DFT results

Task: estimate the r²SCAN result for TiCr2La2RaO9 (Cmmm).
Answer: TN 173 K, mean-field transition temperature TMF 327 K, Weiss temperature -377 K, total magnon bandwidth W_mag 59 meV, fastest spin-wave speed 26 km/s and slowest spin-wave velocity vsw 12 km/s

Task: estimate the HSE06 with spin–orbit coupling result for holes in ordered In0.25Ga0.75N (Cm).
Answer: thermoelectric power (TEP) at 900 K with doping of 1e+18 per cubic centimetre 748 μV K⁻¹, thermoelectric power (TEP) at 900 K with doping of 1e+19 per cubic centimetre 550 μV K⁻¹, thermoelectric power (TEP) at 900 K with doping of 1e+20 per cubic centimetre 356 μV K⁻¹ and thermoelectric power (TEP) at 900 K with doping of 1e+21 per cubic centimetre 184 μV K⁻¹